First-principles data

Within r2SCAN with HSE06 band edges, v<sub>Cu</sub> in Cu<sub>2</sub>InBSe<sub>4</sub> [I-4] (on the 2c site with fractional coordinates (0, 0.5, 0.25)) is found to have a charge-state transition level (-1/0) referenced to the VBM of 0.09 eV and a charge-state transition level (-1/0) under the CBM of 1.63 eV.

Within r2SCAN with HSE06 band edges, Mn on Sb's site in Ba2LaSbO6 [R-3] is found to have a charge-state transition level (-1/0) referenced to the VBM of 1.17 eV, a charge-state transition level (-1/0) under the CBM of 4.68 eV, a charge-state transition level (-2/-1) referenced to the VBM of 4.09 eV, a charge-state transition level (-2/-1) under the CBM of 1.76 eV, a charge-state transition level (-3/-2) referenced to the VBM of 4.59 eV and a charge-state transition level (-3/-2) under the CBM of 1.26 eV.

Within HSE, C<sub>O</sub> in amorphous O<sub>60</sub>Al<sub>40</sub> (mean of the individual site values) (remark: this method failed its lab check; a learned potential made the glass) is found to have a charge-state transition level (-1/+2) referenced to the VBM of 2.92 eV and a charge-state transition level (-1/+2) under the CBM of 2.55 eV.

C on B's site next to a vacancy of N in h-BN [P63/mmc] was studied in PBE0 (remark: C_B–v_N can rearrange into a lower defect), where its charge-state transition level (+1/+2) referenced to the VBM equals 1.39 eV, its charge-state transition level (0/+1) referenced to the VBM equals 2.77 eV and its charge-state transition level (-2/0) referenced to the VBM equals 4.29 eV.

Within r2SCAN with HSE06 band edges, Si<sub>Ga</sub> in CuGaSeS [I2<sub>1</sub>2<sub>1</sub>2<sub>1</sub>] is found to have a charge-state transition level (0/+1) referenced to the VBM of 1.72 eV and a charge-state transition level (0/+1) under the CBM of 0.02 eV.

Within r2SCAN with HSE06 band edges, Sb<sub>Ba</sub> in BaSbO<sub>2</sub>Cl [Cmcm] (remark: further charges may be stable) is found to have a charge-state transition level (-3/-1) referenced to the VBM of 3.19 eV and a charge-state transition level (-3/-1) under the CBM of 0.79 eV.

Within DD-RSH-CAM, Sb<sub>Ge</sub> in Mg<sub>2</sub>Ge<sub>3</sub>O<sub>8</sub> [C2/m] (Wyckoff position 4h (0, 0.26, 0.5)) is found to have a charge-state transition level (-1/+1) referenced to the VBM of 6.15 eV and a charge-state transition level (-1/+1) under the CBM of 1.06 eV.

Within HSE, Mg vacancy in MgZn3O4 [Pmn21] is found to have a charge-state transition level (-2/-1) referenced to the VBM of 1.51 eV and a charge-state transition level (-2/-1) under the CBM of 1.69 eV.

Within HSE, O vacancy in forsterite (Mg2SiO4) [Pnma] (site 8d at 0.16 0.53 0.28) (remark: further charges may be stable) is found to have a charge-state transition level (0/+2) referenced to the VBM of 3.32 eV and a charge-state transition level (0/+2) under the CBM of 3.38 eV.

Within DD-RSH-CAM, Te on Sb's site in K3Au3Sb2 [R-3m] is found to have a charge-state transition level (0/+1) referenced to the VBM of 1.56 eV and a charge-state transition level (0/+1) under the CBM of 0.01 eV.

Within r2SCAN+rVV10 with HSE06 band edges, C on Sb's site in GaAlSb2 [P-4m2] is found to have a charge-state transition level (-1/0) referenced to the VBM of 0.02 eV and a charge-state transition level (-1/0) under the CBM of 1.08 eV.

Within r2SCAN+rVV10 with HSE06 band edges, v<sub>Ga</sub> in C<sub>8</sub>H<sub>14</sub>ClGaN<sub>6</sub>S<sub>2</sub> [P-1] is found to have a charge-state transition level (-1/0) referenced to the VBM of 0.80 eV and a charge-state transition level (-1/0) under the CBM of 1.47 eV.

Interstitial H in SrSb2F12 [P-1] was studied in r2SCAN+rVV10 with HSE06 band edges (remark: further charges may be stable), where its charge-state transition level (-1/+1) referenced to the VBM equals 5.15 eV and its charge-state transition level (-1/+1) under the CBM equals 2.09 eV.

A nearest-neighbor Sc<sub>Hf</sub>–Cu<sub>i</sub> pair in m-hafnium dioxide was studied in HSE, where its charge-state transition level (+1/+2) referenced to the VBM equals 0.88 eV, its charge-state transition level (+1/+2) under the CBM equals 4.81 eV, its charge-state transition level (0/+1) referenced to the VBM equals 2.79 eV, its charge-state transition level (0/+1) under the CBM equals 2.89 eV, its charge-state transition level (-2/0) referenced to the VBM equals 5.04 eV and its charge-state transition level (-2/0) under the CBM equals 0.64 eV.

Interstitial H in Ba2B4Se13 [P21/c] was studied in HSE, where its charge-state transition level (-1/+1) referenced to the VBM equals 0.88 eV and its charge-state transition level (-1/+1) under the CBM equals 1.37 eV.

Within r2SCAN with HSE06 band edges, Ge vacancy in Ca4GeN4 [P21/c] is found to have a charge-state transition level (-2/-1) referenced to the VBM of 2.27 eV and a charge-state transition level (-2/-1) under the CBM of 0.18 eV.